Simulation summary

compound, space group, case, theory, result
IrAsP, P2_1/c, -, HSE06+SOC, undoped conductivity over relaxation time (600 K) 1.9e-05 ×10¹⁸ per Ω m s; undoped conductivity over relaxation time (900 K) 0.0027 ×10¹⁸ per Ω m s
tetragonal Ca3Mn2Ge3O12 garnet, -, at 300 kelvin, r²SCAN+U, lattice thermal conductivity 3.1 W/(m K); isotopically pure lattice thermal conductivity 3.1 W/(m K); lattice thermal conductivity in 100 nm grains 2.4 W/(m K); lattice thermal diffusivity 1.2 mm²/s; isochoric heat capacity 2.65 MJ/(m³ K); heat capacity weighted anharmonic linewidth percent of frequency 2.1